Calculated properties

Compound	Symmetry	System	experiment	Theory	Result
AuLa4LiO8	Cmmm, no. 65	-	-	DFT (r2SCAN)	vibrational entropy (50 K) 25 J/(mol K); vibrational entropy (100 K) 92 J/(mol K); vibrational entropy (200 K) 227 J/(mol K); vibrational entropy (298 K) 335 J/(mol K); vibrational entropy (600 K) 556 J/(mol K); vibrational entropy (1000 K) 729 J/(mol K)
GeSc3Se2	Immm, no. 71	-	-	DFT (r2SCAN)	energy above hull 0.0 meV/atom; cohesive energy 5.11 eV/atom; states at Fermi level 0.31 per eV per atom; unenhanced Sommerfeld coefficient 4.44 mJ/(mol K²); density 4.90 g/cm³
MnPt12Al3	P4/mmm	-	-	DFT (r2SCAN)	energy above hull 17 meV/atom; cohesive energy 5.80 eV/atom; states at Fermi level 0.74 per eV per atom; unenhanced Sommerfeld coefficient 27.8 mJ/(mol K²); density 17.4 g/cm³; formation energy with spin-orbit coupling -0.638 eV/atom
CrNiPd2	P4/mmm, no. 123	-	-	DFT (r2SCAN)	energy above hull 57 meV/atom; cohesive energy 4.15 eV/atom; states at Fermi level 0.99 per eV per atom; unenhanced Sommerfeld coefficient 9.28 mJ/(mol K²); density 9.82 g/cm³
HfPt6Zn	P4/mmm, no. 123	-	-	DFT (r2SCAN)	energy above hull 0.0 meV/atom; cohesive energy 6.04 eV/atom; states at Fermi level 0.65 per eV per atom; unenhanced Sommerfeld coefficient 12.32 mJ/(mol K²); density 19.04 g/cm³; formation energy with spin-orbit coupling -0.772 eV/atom
TaW3	P2/m	-	-	DFT (r2SCAN)	energy above hull 19 meV/atom; cohesive energy 8.04 eV/atom; states at Fermi level 0.32 per eV per atom; unenhanced Sommerfeld coefficient 3.00 mJ/(mol K²); density 18.64 g/cm³; formation energy with spin-orbit coupling -0.078 eV/atom
Co2Sc	Fd-3m, no. 227	keeping the UCo2 lattice	unstrained Co2Sc (Fd-3m): Sommerfeld coefficient = 18.39 mJ/(mol K²) (zero field, at 0 K, low-temperature heat capacity)	PBEsol+DMFT	electronic heat capacity coefficient γ 10.500 mJ/(mol K²)
CsF8Hg2	Immm, no. 71	-	-	DFT (r2SCAN)	energy above hull 0.0 meV/atom; cohesive energy 2.34 eV/atom; states at Fermi level 0.20 per eV per atom; unenhanced Sommerfeld coefficient 5.3 mJ/(mol K²); density 5.16 g/cm³; formation energy with spin-orbit coupling -1.569 eV/atom
AgAl2	P4/nmm, no. 129	-	-	DFT (r2SCAN)	energy above hull 10 meV/atom; cohesive energy 3.37 eV/atom; states at Fermi level 0.28 per eV per atom; unenhanced Sommerfeld coefficient 1.98 mJ/(mol K²); density 5.51 g/cm³
Co2NiV	R-3m, no. 166	-	-	r²SCAN, quasi-harmonic to first order, at constant pressure, with the electrons' part, if any	heat capacity at constant pressure at 300 K by r2SCAN 94.0 J/(mol K)
Al4C5Nb	I4/m, no. 87	-	-	PBEsol+DMFT	electronic heat capacity coefficient γ 13.56 mJ/(mol K²)
NiAs-type AlAs	P63/mmc	-	AlAs (cubic, F-43m): standard entropy = 60.2 J/(mol K) (298 K)	DFT (r2SCAN)	vibrational entropy (50 K) 4.4 J/(mol K); vibrational entropy (100 K) 17.8 J/(mol K); vibrational entropy (200 K) 43.0 J/(mol K); vibrational entropy (298 K) 60.8 J/(mol K); vibrational entropy (600 K) 94.2 J/(mol K); vibrational entropy (1000 K) 119.4 J/(mol K)
PtSn4	-	-	-	DFT (r2SCAN)	volume change on forming from the elements -4.62 %; heat of formation -155.0 kJ/mol; energy above competing phases -3.75 kJ/mol
Pd2SiSn	Pmn21, no. 31	-	-	DFT (r2SCAN)	energy above hull 25 meV/atom; cohesive energy 4.52 eV/atom; states at Fermi level 0.26 per eV per atom; unenhanced Sommerfeld coefficient 2.40 mJ/(mol K²); density 8.76 g/cm³; formation energy with spin-orbit coupling -0.483 eV/atom
B4C4Nb7	Immm, no. 71	-	-	r²SCAN, harmonic	ratio of the lowest phonon gap's upper edge to its lower (1 if there is no gap) by r2SCAN 1.47; zero-point energy by r2SCAN 77.2 meV per atom; vibrational entropy at 298 K by r2SCAN 236 J/(mol K)
Ga2Mg2S3Se2	P-3m1, no. 164	-	-	r²SCAN+rVV10	isochoric heat capacity (50 K) 47.7 J/(mol K); isochoric heat capacity (100 K) 118.8 J/(mol K); isochoric heat capacity (200 K) 183.6 J/(mol K); isochoric heat capacity (298 K) 204.3 J/(mol K); isochoric heat capacity (600 K) 218.7 J/(mol K); isochoric heat capacity (1000 K) 222.3 J/(mol K)
CoInIrSc	I-4m2, no. 119	-	-	PBEsol+DMFT	electronic heat capacity coefficient γ 4.468 mJ/(mol K²)
Mg2Ir3PtGe4	P-4m2	-	-	DFT (r2SCAN)	energy above hull 121 meV/atom; cohesive energy 4.99 eV/atom; states at Fermi level 0.38 per eV per atom; unenhanced Sommerfeld coefficient 9.1 mJ/(mol K²); density 10.82 g/cm³; formation energy with spin-orbit coupling -0.373 eV/atom
MnRu3Y2	P63/mmc, no. 194	-	-	DFT (r2SCAN)	energy above hull 0.0 meV/atom; cohesive energy 5.37 eV/atom; states at Fermi level 0.77 per eV per atom; unenhanced Sommerfeld coefficient 10.92 mJ/(mol K²); density 8.31 g/cm³
As4HfNi3PdTiZr	Pm, no. 6	-	-	DFT (r2SCAN)	energy above hull 29 meV/atom; cohesive energy 5.01 eV/atom; states at Fermi level 0.15 per eV per atom; unenhanced Sommerfeld coefficient 3.7 mJ/(mol K²); density 8.54 g/cm³; formation energy with spin-orbit coupling -0.804 eV/atom
C3Ga3Mo4Sc2	C2/c, no. 15	-	-	DFT (r2SCAN)	energy above hull 0.0 meV/atom; cohesive energy 5.62 eV/atom; states at Fermi level 0.46 per eV per atom; unenhanced Sommerfeld coefficient 13.0 mJ/(mol K²); density 7.09 g/cm³
Nd2CuO4	I4/mmm	-	-	PBEsol+DMFT	electronic heat capacity coefficient γ 3.157 mJ/(mol K²)
AuIr2Zn3	Cmmm, no. 65	-	-	DFT (r2SCAN)	energy above hull 0.0 meV/atom; cohesive energy 3.93 eV/atom; states at Fermi level 0.18 per eV per atom; unenhanced Sommerfeld coefficient 2.58 mJ/(mol K²); density 15.29 g/cm³; formation energy with spin-orbit coupling -0.234 eV/atom
Cr3Na3S8Ta	C2/m, no. 12	-	-	DFT (r2SCAN)	energy above hull 41 meV/atom; cohesive energy 4.24 eV/atom; states at Fermi level 0.13 per eV per atom; unenhanced Sommerfeld coefficient 4.5 mJ/(mol K²); density 3.88 g/cm³; formation energy with spin-orbit coupling -1.219 eV/atom